DFT results

Crystal & Symmetry & Method & Result \\
\hline
MgHg2S3 & Imm2 & r2SCAN+rVV10 & unit cell volume (Z = 2) 293.6 Å³ \\
RbVN2 & Fd-3m & SCAN+rVV10 & unit cell volume (32 atoms) 558.3 Å³ \\
Mg2Pd5Al & Pbam & PBEsol & unit cell volume 235.0 Å³; number of formula units Z 2 \\
tetragonal SnPbSe₂ & #129 & r2SCAN & unit cell volume 227.8 Å³; number of formula units Z 2 \\
cubic ZrSnO₃ & #221 & PBE & unit cell volume 72.85 Å³; number of atoms in the cell 5 \\
rhombohedral ZrSrN₂ & #166 & r2SCAN & unit cell volume (hexagonal axes) 174.8 Å³; number of atoms in the cell 12 \\
Pd & - & PBE & unit cell volume 61.31 Å³; number of atoms in the cell 4 \\
triclinic Cu₂Li₄Na₃Cl₁₁ & #2 & r2SCAN & unit cell volume (Z = 1) 426.8 Å³ \\
Gadox (Gd₂O₂S) & - & r2SCAN & unit cell volume 85.79 Å³; number of formula units Z 1 \\
Cs3K2AuSb2 & R-3m & r2SCAN+D3(BJ) & unit cell volume (hexagonal axes) 964.2 Å³; number of atoms in the cell 24 \\
Li4HfO3F2 & Immm & r2SCAN & unit cell volume (20 atoms) 185.0 Å³ \\
tetragonal MgHg₂STe₂ & #119 & GAM & unit cell volume (12 atoms) 410.8 Å³ \\
hexagonal Rh₃CaGe₂ & #191 & PET-MAD-S 1.6 (machine-learned potential) & unit cell volume (6 atoms) 102.8 Å³ \\
PbFCl-type SmOCl & - & r2SCAN+rVV10 & unit cell volume (6 atoms) 105.5 Å³; volume per atom 17.58 Å³ \\
monoclinic Al₅Ni & #12 & r2SCAN & unit cell volume 173.6 Å³; number of formula units Z 2 \\
tetragonal Al₃Ir₄W & #123 & HSE12+SOC & unit cell volume (Z = 1) 108.4 Å³ \\